Calculated properties

Formula; Space group; System; Functional; Remark; Result
BiTa7O19; P-6c2, No. 188; Ta(Bi); HSE06; -; "(+1/+2) double donor level above the valence band 3.50 eV; (+1/+2) double donor level below the conduction band 0.91 eV"
rubidium metaphosphate; P21/c, No. 14; hole transport; r²SCAN with spin–orbit coupling; The holes are so heavy that they may hop rather than move in bands, which the calculation assumes; "(S²σ/τ)_max at T = 600 K 4.9 ×10¹⁰ W/(m K² s); (S²σ/τ)_max at T = 900 K 4.5 ×10¹⁰ W/(m K² s)"
PuPd3C; Pm-3m, No. 221; -; MS-PBEl; -; "density of states N(E) averaged over approximately EF ± 0.2 eV 2.834 states/eV per atom; spin polarization ratio near the Fermi energy 76.61 %; largest atomic spin magnetic moment 5.190 Bohr magnetons"
CeBr2; R3m; -; r²SCAN+rVV10; -; ΔEf -1.97 eV atom⁻¹